Calculated properties

crystal & space group & theory & result \\
\hline
Zn6ScY2 & P6/mmm, no. 191 & DFT-r2SCAN & free-carrier plasma frequency 5.08 eV; square root of the mean-square Fermi velocity 5.92 ×10⁵ m/s; figure of merit ρ0λ 12.0 ×10⁻¹⁶ Ω m²; smallest principal plasma frequency 4.33 eV; maximum plasma frequency 6.32 eV; resistivity–mean free path product along the best axis 7.48 ×10⁻¹⁶ Ω m² \\
3R-CaSi2 & R-3m, no. 166 & DFT-r2SCAN & free-carrier plasma frequency 2.08 eV; square root of the mean-square Fermi velocity 3.91 ×10⁵ m/s; figure of merit ρ0λ 53.0 ×10⁻¹⁶ Ω m²; smallest principal plasma frequency 1.82 eV; maximum plasma frequency 2.53 eV; resistivity–mean free path product along the best axis 49.0 ×10⁻¹⁶ Ω m² \\
Co2MoAl & P4/mmm & DFT-r2SCAN & free-carrier plasma frequency 4.61 eV; square root of the mean-square Fermi velocity 5.65 ×10⁵ m/s; figure of merit ρ0λ 14.0 ×10⁻¹⁶ Ω m²; smallest principal plasma frequency 3.79 eV; maximum plasma frequency 4.97 eV; resistivity–mean free path product along the best axis 12.4 ×10⁻¹⁶ Ω m² \\
Ga5Ni2Sr & Immm, no. 71 & DFT-r2SCAN & free-carrier plasma frequency 4.68 eV; square root of the mean-square Fermi velocity 7.54 ×10⁵ m/s; figure of merit ρ0λ 17.9 ×10⁻¹⁶ Ω m²; smallest principal plasma frequency 4.01 eV; maximum plasma frequency 5.53 eV; resistivity–mean free path product along the best axis 13.2 ×10⁻¹⁶ Ω m² \\
AlBi3Ag3S8 & R-3m, no. 166 & DFT-r2SCAN & free-carrier plasma frequency 2.51 eV; square root of the mean-square Fermi velocity 4.21 ×10⁵ m/s; figure of merit ρ0λ 35.1 ×10⁻¹⁶ Ω m²; smallest principal plasma frequency 2.22 eV; maximum plasma frequency 2.64 eV; resistivity–mean free path product along the best axis 33.1 ×10⁻¹⁶ Ω m² \\
Ga9CuSc2 & P4/mmm, no. 123 & DFT-r2SCAN & free-carrier plasma frequency 5.36 eV; square root of the mean-square Fermi velocity 7.54 ×10⁵ m/s; figure of merit ρ0λ 14.2 ×10⁻¹⁶ Ω m²; smallest principal plasma frequency 4.51 eV; maximum plasma frequency 5.74 eV; resistivity–mean free path product along the best axis 13.0 ×10⁻¹⁶ Ω m² \\
Zn9Cu2Sr & I41/amd, no. 141 & DFT-r2SCAN & free-carrier plasma frequency 4.12 eV; square root of the mean-square Fermi velocity 5.68 ×10⁵ m/s; figure of merit ρ0λ 18.7 ×10⁻¹⁶ Ω m²; smallest principal plasma frequency 3.21 eV; maximum plasma frequency 4.50 eV; resistivity–mean free path product along the best axis 16.2 ×10⁻¹⁶ Ω m² \\
CuSb & P63/mmc & DFT-r2SCAN & free-carrier plasma frequency 7.66 eV; square root of the mean-square Fermi velocity 9.90 ×10⁵ m/s; figure of merit ρ0λ 8.74 ×10⁻¹⁶ Ω m²; smallest principal plasma frequency 7.51 eV; maximum plasma frequency 7.94 eV; resistivity–mean free path product along the best axis 7.91 ×10⁻¹⁶ Ω m² \\
Ir3La4 & I-43d, no. 220 & DFT-r2SCAN & free-carrier plasma frequency 2.64 eV; square root of the mean-square Fermi velocity 3.09 ×10⁵ m/s; figure of merit ρ0λ 24.9 ×10⁻¹⁶ Ω m² \\
Zr6GeP2 & P-62m, no. 189 & DFT-r2SCAN & free-carrier plasma frequency 2.01 eV; square root of the mean-square Fermi velocity 3.39 ×10⁵ m/s; figure of merit ρ0λ 43.9 ×10⁻¹⁶ Ω m²; smallest principal plasma frequency 1.99 eV; maximum plasma frequency 2.05 eV; resistivity–mean free path product along the best axis 43.4 ×10⁻¹⁶ Ω m² \\
MnPtZn4 & P21/m & DFT-r2SCAN & free-carrier plasma frequency 3.80 eV; square root of the mean-square Fermi velocity 5.28 ×10⁵ m/s; figure of merit ρ0λ 19.9 ×10⁻¹⁶ Ω m²; smallest principal plasma frequency 2.50 eV; maximum plasma frequency 4.84 eV; resistivity–mean free path product along the best axis 13.3 ×10⁻¹⁶ Ω m² \\
ZnIrCa4 & C2/c, no. 15 & DFT-r2SCAN & free-carrier plasma frequency 2.63 eV; square root of the mean-square Fermi velocity 3.73 ×10⁵ m/s; figure of merit ρ0λ 28.1 ×10⁻¹⁶ Ω m²; smallest principal plasma frequency 2.27 eV; maximum plasma frequency 3.22 eV; resistivity–mean free path product along the best axis 20.0 ×10⁻¹⁶ Ω m² \\
CeAs & Fm-3m, no. 225 & r²SCAN+rVV10 & free-carrier plasma frequency 1.56 eV; square root of the mean-square Fermi velocity 1.58 ×10⁵ m/s; figure of merit ρ0λ 62.5 ×10⁻¹⁶ Ω m²; current spin polarisation P -45 % \\
W6BaO18 & C2/m, no. 12 & r²SCAN+U & free-carrier plasma frequency 3.01 eV; square root of the mean-square Fermi velocity 6.43 ×10⁵ m/s; figure of merit ρ0λ 36.2 ×10⁻¹⁶ Ω m²; smallest principal plasma frequency 0.29 eV; maximum plasma frequency 4.62 eV; resistivity–mean free path product along the best axis 16.4 ×10⁻¹⁶ Ω m² \\
LaRuGa & P4/nmm & DFT-r2SCAN & free-carrier plasma frequency 2.12 eV; square root of the mean-square Fermi velocity 3.21 ×10⁵ m/s; figure of merit ρ0λ 38.5 ×10⁻¹⁶ Ω m²; smallest principal plasma frequency 1.97 eV; maximum plasma frequency 2.18 eV; resistivity–mean free path product along the best axis 37.8 ×10⁻¹⁶ Ω m² \\
Ba6Ag5Ge & Immm & DFT-r2SCAN & free-carrier plasma frequency 2.68 eV; square root of the mean-square Fermi velocity 3.51 ×10⁵ m/s; figure of merit ρ0λ 26.0 ×10⁻¹⁶ Ω m²; smallest principal plasma frequency 2.39 eV; maximum plasma frequency 2.93 eV; resistivity–mean free path product along the best axis 22.2 ×10⁻¹⁶ Ω m² \\